First-principles data

At the r²SCAN+rVV10 level, monoclinic La6Au2ON (P21/c, monoclinic) shows an energy above hull of 11 meV/atom, a cohesive energy of 5.40 eV/atom, a states at Fermi level of 0.62 per eV per atom, an unenhanced Sommerfeld coefficient of 14.6 mJ/(mol K²), a density of 8.27 g/cm³ and a formation energy with spin-orbit coupling of -1.350 eV/atom. According to DFT (r2SCAN), hexagonal Ta2Fe3Al (P63/mmc, hexagonal) has an energy above hull of 0.0 meV/atom, a cohesive energy of 5.82 eV/atom, a states at Fermi level of 0.53 per eV per atom, an unenhanced Sommerfeld coefficient of 7.44 mJ/(mol K²), a density of 11.27 g/cm³ and a formation energy with spin-orbit coupling of -0.246 eV/atom. According to DFT (r2SCAN), orthorhombic Pd3Au2Zn (Cmmm, orthorhombic) has an energy above hull of 10 meV/atom, a cohesive energy of 3.73 eV/atom, a states at Fermi level of 0.19 per eV per atom, an unenhanced Sommerfeld coefficient of 2.70 mJ/(mol K²), a density of 13.85 g/cm³ and a formation energy with spin-orbit coupling of -0.295 eV/atom. At the DFT (r2SCAN) level, tetragonal V2Ru5Rh (I4/mmm, tetragonal) shows an energy above hull of 85 meV/atom, a cohesive energy of 5.93 eV/atom, a states at Fermi level of 1.01 per eV per atom, an unenhanced Sommerfeld coefficient of 18.96 mJ/(mol K²) and a density of 10.97 g/cm³. At the DFT (r2SCAN) level, Ba2Fe4AsP3 (Amm2) shows an energy above hull of 5 meV/atom, a cohesive energy of 4.35 eV/atom, a states at Fermi level of 0.11 per eV per atom, an unenhanced Sommerfeld coefficient of 2.7 mJ/(mol K²) and a density of 5.56 g/cm³. According to DFT (r2SCAN), W2CuAl5 (P4/mmm) has an energy above hull of 30 meV/atom, a cohesive energy of 4.89 eV/atom, a states at Fermi level of 0.09 per eV per atom, an unenhanced Sommerfeld coefficient of 1.76 mJ/(mol K²), a density of 8.12 g/cm³ and a formation energy with spin-orbit coupling of -0.153 eV/atom. According to DFT (r2SCAN), Zr4Cr2Ge5 (Ibam) has an energy above hull of 41 meV/atom, a cohesive energy of 5.08 eV/atom, a states at Fermi level of 0.49 per eV per atom, an unenhanced Sommerfeld coefficient of 12.6 mJ/(mol K²) and a density of 7.11 g/cm³. In experiments on Sc (P63/mmc), the cohesive energy is 88 kcal/mol, or 3.82 eV per atom (300 K, heat of atomization) and the Sommerfeld coefficient is 10.7 mJ/(mol K²) (low-temperature calorimetry). In experiments on Sc (hcp, P63/mmc), the density is 3 g/cm³. According to DFT (r2SCAN), fcc scandium (Sc) has an energy above hull of 70 meV/atom, a cohesive energy of 3.96 eV/atom, a states at Fermi level of 0.97 per eV per atom, an unenhanced Sommerfeld coefficient of 2.28 mJ/(mol K²) and a density of 2.93 g/cm³. At the DFT (r2SCAN) level, monoclinic Zr3Ag2Ga4 (C2/m, monoclinic) shows an energy above hull of 104 meV/atom, a cohesive energy of 4.23 eV/atom, a states at Fermi level of 0.43 per eV per atom, an unenhanced Sommerfeld coefficient of 9.00 mJ/(mol K²) and a density of 7.85 g/cm³. At the DFT (r2SCAN) level, monoclinic Sr4In5Ge2 (P2/m, monoclinic) shows an energy above hull of 116 meV/atom, a cohesive energy of 2.97 eV/atom, a states at Fermi level of 0.45 per eV per atom, an unenhanced Sommerfeld coefficient of 11.7 mJ/(mol K²) and a density of 5.26 g/cm³. According to DFT (r2SCAN), tetragonal LaY12In3 (P4/mmm, tetragonal) has an energy above hull of 62 meV/atom, a cohesive energy of 4.00 eV/atom, a states at Fermi level of 0.88 per eV per atom, an unenhanced Sommerfeld coefficient of 33.1 mJ/(mol K²) and a density of 5.29 g/cm³. When ZrNi5 (AuBe5 type, F-43m) is measured, the Sommerfeld coefficient is 34.5 mJ/(mol K²). At the DFT (r2SCAN) level, ZrNi5 (P6/mmm) shows an energy above hull of 30 meV/atom, a cohesive energy of 5.10 eV/atom, a states at Fermi level of 0.80 per eV per atom, an unenhanced Sommerfeld coefficient of 11.28 mJ/(mol K²) and a density of 8.52 g/cm³. At the r²SCAN+rVV10 level, monoclinic Ba12Pt2Bi5 (C2/m, monoclinic) shows an energy above hull of 100 meV/atom, a cohesive energy of 3.64 eV/atom, a states at Fermi level of 0.15 per eV per atom, an unenhanced Sommerfeld coefficient of 6.8 mJ/(mol K²), a density of 5.53 g/cm³ and a formation energy with spin-orbit coupling of -0.895 eV/atom. At the DFT (r2SCAN) level, orthorhombic SrNi5Si2 (Immm, orthorhombic) shows an energy above hull of 79 meV/atom, a cohesive energy of 4.69 eV/atom, a states at Fermi level of 0.54 per eV per atom, an unenhanced Sommerfeld coefficient of 10.24 mJ/(mol K²) and a density of 6.49 g/cm³. At the DFT (r2SCAN) level, monoclinic Ni3RhAs8 (P2/m, monoclinic) shows an energy above hull of 16 meV/atom, a cohesive energy of 3.87 eV/atom, a states at Fermi level of 0.25 per eV per atom, an unenhanced Sommerfeld coefficient of 7.0 mJ/(mol K²) and a density of 7.31 g/cm³. At the DFT (r2SCAN) level, orthorhombic Rh5IrAl6 (Cmmm, orthorhombic) shows an energy above hull of 2 meV/atom, a cohesive energy of 5.80 eV/atom, a states at Fermi level of 0.27 per eV per atom, an unenhanced Sommerfeld coefficient of 7.7 mJ/(mol K²), a density of 9.08 g/cm³ and a formation energy with spin-orbit coupling of -1.137 eV/atom.